Compound	Space group	System	Method	Remark	Result
Pr3SbO3	C2/m	-	r2SCAN+rVV10	-	formation energy per atom -2.97 eV atom⁻¹
Pb3SeTe2	Pmmn	-	DFT-PBEsol	-	mean atomic volume 31.8 Å³ per atom
Bi2Sb2Te3	R-3m	-	hybrid DFT (HSE06)	-	bandgap calculated with spin–orbit coupling (SOC) 0.00 eV
Pd2Ge	P63/mmc	-	DFT-PBEsol	-	electronic DOS in a window of about ±0.2 eV centered on the Fermi energy 0.521 states/eV per atom
Ca2Ru2CAs2	C2/m	-	DFT (r2SCAN)	-	Ca 3d contribution to N(E_F) in states per eV per Ca atom 0.33; Ru 4d contribution to N(E_F) in states per eV per Ru atom 0.75; C 2p contribution to N(E_F) in states per eV per C atom 0.20; As 4s contribution to N(E_F) in states per eV per As atom 0.021; As 4p contribution to N(E_F) in states per eV per As atom 0.31
ZrCoIrIn(110) slab	F-43m	outermost layer ZrCoIrIn, subsurface ZrCoIrIn	DFT (r2SCAN)	-	surface formation energy 1.85 J/m2
V6CuPd	Pm-3	-	DFT (LDA)	-	mean atomic volume 12.6 Å³ per atom
FrRbTiCl6	F-43m	-	DFT (r2SCAN)	without LO-TO splitting	highest optical phonon frequency at Γ 324 cm^-1
SrFeF5	Cm	-	r2SCAN+U	-	electric field gradient V_zz at Sr 6.04 ×10²¹ V/m²; electric field gradient asymmetry η at the strontium nucleus 0.31; size of the Sr NMR quadrupolar coupling C_Q 44.5 MHz; highest zero-field quadrupole resonance frequency of the Sr nuclei 7.37 MHz; electric field gradient V_zz at Fe 6.38 ×10²¹ V/m²; electric field gradient asymmetry η at the iron nucleus 0.29
SrCaFeNbO6	F-43m	-	r2SCAN+U	-	formation energy per atom -2.89 eV atom⁻¹
K3Ac2PuSe6	C2/m	-	r2SCAN+rVV10	-	electron band mass 24.00 m0
YFe4Si2	Pnnm	-	DFT (r2SCAN)	-	logarithmic volume derivative of the magnetic moment 0.85; modulus of hydrostatic compression 133 GPa
NH4NaLi2Lu3Be2F17	R3	start: HSE06	GW (G0W0@HSE06)	-	computed energy gap 11.69 eV
Sr5Nb4O15	P-3c1	on the r2SCAN+rVV10 structure	DFT (r2SCAN)	of the electrons alone, at long wavelengths	n 2.12; birefringence Δn 0.139
zinc aluminum selenide	I-42m	-	DFT (r2SCAN)	-	stiffness matrix element C11 70.4 GPa; stiffness matrix element C12 43.7 GPa; stiffness matrix element C13 30.7 GPa; stiffness matrix element C33 67.3 GPa; stiffness matrix element C44 33.8 GPa; stiffness matrix element C66 48.0 GPa
amorphous Si75Ba25 oxynitride with 51% N	-	-	r2SCAN+rVV10	a learned potential made the glass	Cahill-Pohl lower limit to the thermal conductivity at 300 K 1.0 W m⁻¹ K⁻¹; Cahill-Pohl lower limit to the thermal conductivity at high T 1.2 W m⁻¹ K⁻¹; v_L 5.79 km s⁻¹; S-wave velocity 3.25 km s⁻¹
FeGaSbO6	C2/c	-	r2SCAN+U	-	stiffness matrix element C11 329 GPa; stiffness matrix element C12 149 GPa; stiffness matrix element C13 126 GPa; stiffness matrix element C22 358 GPa; stiffness matrix element C23 126 GPa; stiffness matrix element C33 232 GPa
CaZnSn	P63mc	-	PBEsol + spin-orbit coupling	-	resistivity ρ_a at T = 300 K 22 μΩ·cm; c-axis resistivity at 300 K 51 μΩ·cm
AgGaSiSe4	I-4	P_Si center, in the growth limit that most favours this defect	r2SCAN+rVV10 with HSE06 band edges	-	formation energy ΔE_f with the Fermi level at the center of the bandgap 0.86 eV
amorphous Ge13Se56S31	-	-	r2SCAN+rVV10	a learned potential made the glass	vibrational specific heat (harmonic, T = 100 K) 0.247 J/g·K; vibrational specific heat (harmonic, T = 150 K) 0.301 J/g·K; vibrational specific heat (harmonic, T = 200 K) 0.332 J/g·K; vibrational specific heat (harmonic, T = 250 K) 0.351 J/g·K; vibrational specific heat (harmonic, T = 300 K) 0.362 J/g·K; vibrational specific heat (harmonic, T = 400 K) 0.374 J/g·K
Mn	P4132	-	DFT (r2SCAN)	-	vib. free energy (50 K) 34 meV atom⁻¹; vib. free energy (100 K) 32 meV atom⁻¹; vib. free energy (200 K) 16 meV atom⁻¹; vib. free energy (298 K) -10 meV atom⁻¹; vib. free energy (600 K) -134 meV atom⁻¹; vib. free energy (1000 K) -356 meV atom⁻¹
WAl12	Im-3	-	PBEsol + spin-orbit coupling	-	electron-phonon resistivity at 300 K 26.0 μΩ·cm
Na2Cu(C5O5)2·6H2O	P-1	-	r2SCAN+rVV10	-	stiffness matrix element C44 19.4 GPa; stiffness matrix element C55 8.2 GPa; stiffness matrix element C66 4.4 GPa; stiffness matrix element C14 0.6 GPa; stiffness matrix element C15 -2.3 GPa; stiffness matrix element C16 1.3 GPa
Mg6Ag2Pd	P-3m1	-	DFT-PBEsol	-	elastic constant C33 133.8 GPa; elastic constant C44 21.38 GPa; Poisson's ratio (Voigt–Reuss–Hill average) 0.322; aggregate compressional wave velocity V_P 4.434 km s⁻¹; aggregate shear-wave velocity V_S 2.271 km s⁻¹; Debye temperature Θ_D from the average sound velocity 286.7 K
Ba2Rh2Sb	C2/c	-	r2SCAN+rVV10	-	5p orbital population per Sb atom (occupied states) 3.8; occupied Sb 5p band center relative to the Fermi level -3.37 eV
SrZnPuO5	C2/c	-	DFT (r2SCAN)	-	absolute value of the spin moment μ_S at the Pu site (SOC included) 1.81 μ_B
Y5CuS4	C2/m	-	DFT (r2SCAN)	metallic, and in good metals electrons carry most of the heat	ratio of bulk modulus to shear modulus 1.68; longitudinal sound velocity v_L 5.62 km s⁻¹; S-wave velocity V_S 3.23 km s⁻¹; mean sound velocity v_m 3.59 km s⁻¹; Debye temperature T_D 384 K; amorphous limit of the lattice thermal conductivity 0.87 W m⁻¹ K⁻¹
chalcopyrite magnesium germanium diarsenide(110) slab	-	outermost layer As, subsurface MgGe	DFT (r2SCAN)	-	computed surface band gap 0.88 eV
Sc6TaO12	R-3	-	DFT-PBEsol	-	electronic DOS in a window of about ±0.4 eV centered on the Fermi energy 0.580 states/eV per atom
ZrTe2 (0001) on top of c-BN (110)	-	-	r2SCAN+rVV10	this method failed a lab check: work of separation	work of separation 0.37 J/m2
Sr2Zn2Bi3	Cmcm	-	r2SCAN+rVV10	-	interband contribution to ε_2 at 0.5 eV 14; interband contribution to ε_2 at 0.75 eV 18; interband contribution to ε_2 at 1 eV 13; interband contribution to ε_2 at 1.25 eV 13; interband contribution to ε_2 at 1.5 eV 17; interband contribution to ε_2 at 2 eV 19
C16H6O8Pb2	C2/m	-	r2SCAN+rVV10	-	formation energy per atom -0.53 eV atom⁻¹